DFT results

Formula & Space group & Functional & Net magnetic moment [μB/formula unit] \\
\hline
Cs2Np2S5 & Cmce & r2SCAN+rVV10 & 6.00 \\